Calculated properties

FePS (P21/c); Boltzmann equation in r²SCAN; relative coherence contribution to the lattice thermal conductivity at 300 K (BTE, r2SCAN): 0.0 %; directionally averaged lattice thermal conductivity κ_L at 300 K from the r2SCAN phonon BTE: 64.18 W/m·K